DFT results

C on S's site in Al2CS (I-42d) was studied in r²SCAN with HSE06 band edges (remark: further charges may be stable), where its emission width at 300 K (hole capture at charge -2) equals 0.39 eV.
Within r2SCAN, BaRhAsF (P4/nmm) is found to have an elastic constant (C11) of 129 GPa, an elastic constant (C12) of 37.3 GPa, an elastic constant (C13) of 55.6 GPa, an elastic constant (C33) of 95.9 GPa, an elastic constant (C44) of 39.8 GPa and an elastic constant (C66) of 29.1 GPa.
Within r2SCAN, TaPdCu (P-6m2) is found to have an interband ε2 (3 eV) of 20 and an interband ε2 (5 eV) of 8.6.
HfS2 on MoSTe was studied in r²SCAN+rVV10 with HSE06 band edges (remark: unreliable, as it has next to no gap; this method failed a lab check: barrier for holes), where its hole barrier from the lower sheet into the upper equals 1.67 eV.